DFT results

Compound & Symmetry & Functional & Lowest optical phonon at the zone centre (negative if imaginary) [cm⁻¹] \\
\hline
ScAgNiGa & P-6m2 & PET-OMat-S (machine-learned potential) & 82.67 \\